Simulation summary

As₃KSi₂ in C2/c by r²SCAN → total spin moment 0.00 μB per formula unit